DFT-r2SCAN gives amorphous SiO2/HfO2 with a mixed-oxide dipole layer (50% Ba, 50% Dy) (remark: a learned potential made the glass) a gate threshold voltage shift of -0.980 V, an added thickness of 2.80 Å and an energy relative to the crystalline oxide, normalised per cation of -0.882 eV.
DFT-r2SCAN gives the amorphous SiO2/largely crystalline HfO2 stack with an C–Dy oxide layer, 50% C and 50% Dy (remark: a learned potential made the glass) a gate threshold voltage shift of -0.302 V, an added thickness of 3.135 Å and an energy relative to the crystalline oxide, normalised per cation of -0.067 eV.
DFT-r2SCAN predicts that an a-SiO2/largely crystalline HfO2 stack with a dipole layer of 50% Eu/50% Lu oxide, 10.9×10¹⁴ cations cm⁻² (remark: a learned potential made the glass; this method failed its lab check) has a gate threshold voltage shift of -0.545 V, an added thickness of 3.860 Å and an energy relative to the crystalline oxide, normalised per cation of 0.053 eV.
DFT-r2SCAN gives amorphous SiO2/HfO2 with a mixed-oxide dipole layer (50% Ca, 50% La) (remark: a learned potential made the glass) a gate threshold voltage shift of -0.722 V, an added thickness of 2.47 Å and an energy relative to the crystalline oxide, normalised per cation of -0.635 eV.